Computed values

| compound | symmetry | case | functional | remark | E_f(q = 0, EF = E_VBM) [eV] | E_f(q = -1, EF = E_VBM) [eV] |
|---|---|---|---|---|---|---|
| In₃AlSb₄ | I4̄2m, #121 | C_Sb defect, in the growth limit that most favours this defect | r2SCAN+rVV10 with HSE06 band edges | - | 3.05 | 3.07 |
| K-phase YSiO2N | C2/c | C on N's site, site 8f at 0.04 0.05 0.87, in the growth that favours it most | r2SCAN with HSE06 band edges | By its imaginary polar vibration the perfect crystal would distort at 0 K, and these numbers are for the undistorted form | 2.92 | 5.32 |